Computed values

compound, space group, functional, remark, result
rhombohedral Sc₂RuFeO₆, R3, LDA+U, doubtful; another spin order may be lower, total spin moment 4.00 μB/formula unit
monoclinic Li₂FeF₆, C2/m, r2SCAN+U, -, total spin moment 0.00 μB per formula unit
orthorhombic tin telluride (SnTe), Pnma, HSE06+D3, -, M_tot 0.00 μB per formula unit
CaLa2Y2W2O12, C2/m, DFT-r2SCAN, -, magnetic moment 0.00 μB/formula unit
rhombohedral Ba₄LuIr₃O₁₂, R3̄m, DFT-r2SCAN, -, net magnetic moment 0.00 μB/formula unit
GdPtP, P-6m2, DFT-r2SCAN, -, total magnetic moment 7.2 μB per formula unit
monoclinic lithium indium chloride, C2/m, r2SCAN+rVV10, -, net moment m per formula unit 0.00 Bohr magnetons
triclinic Ca₆Pt₃Ge₅P₁₀, P1̄, DFT-r2SCAN, -, total magnetic moment per formula unit 0.00 μB